Calculated properties

Task: estimate the the study of a defect (r2SCAN, against HSE06's band edges) result for the hydrogen interstitial in N2 O1 Zr2 (#12).
Answer: ΔHf of the defect at EF = E_VBM + Eg/2 in its most favorable growth limit 0.55 eV